DFT results

[r2SCAN with HSE06 band edges] As1 P1 Si1 Zn1 [I212121], cobalt on the zinc site (CoZn) (remark: further charges may be stable): transition level above valence band (0/-1) = 1.21 eV, transition level below conduction band (0/-1) = 0.60 eV
[r2SCAN with HSE06 band edges] β-CaSiO3 [P-1], carbon on the oxygen site (CO), site 2i at 0.27 0.32 0.28: transition level above valence band (+1/0) = 2.75 eV, transition level below conduction band (+1/0) = 3.92 eV, transition level above valence band (0/-1) = 3.80 eV, transition level below conduction band (0/-1) = 2.86 eV, transition level above valence band (-1/-2) = 5.21 eV, transition level below conduction band (-1/-2) = 1.46 eV